Calculated properties

According to DFT-r2SCAN, ZnGeAsP in Cc has a highest polar longitudinal optical phonon frequency of 385 cm-1.
At the dielectric-dependent PBE0 level, Al₀.₅Ho₀.₅O₀.₉₁N₀.₃₉/GaN (remark: a learned potential made the glass; 4f levels left out) shows a calculated Eg of the dielectric of 4.447 eV.
According to DFT-r2SCAN, La₆O₅N in C2/m has a n(N 2p) per atom summed over filled states of 3.9 and a band center ε_2p − EF of occupied N states of -3.18 eV.
According to DFT-r2SCAN, LiSr₂O₂Cl in R3̄m has a magnetic moment per atom of 0.00 μB/atom.